[r²SCAN] CuAl2 (space group P-3m1, No. 164), constrained to the NiAl2 lattice (remark: doubtful): mean Fermi velocity ⟨vF⟩ = 9.607 10⁵ m/s
[GGA-PBEsol] Ti2RuCu (space group P4mm, No. 99): mean Fermi velocity ⟨vF⟩ = 2.718 10⁵ m/s, GH = 71.84 GPa, Young's modulus (Voigt–Reuss–Hill average) = 188.9 GPa, C11 = 238.5 GPa, C12 = 135.0 GPa, C13 = 134.1 GPa